Calculated properties

InP(110) grown on AlInAs<sub>2</sub>(100) [zincblende (110)]
functional: r2SCAN+rVV10
remark: not checked against measurements
VBO (InP relative to AlInAs<sub>2</sub>): -0.24 eV
CBO (InP relative to AlInAs<sub>2</sub>): -0.32 eV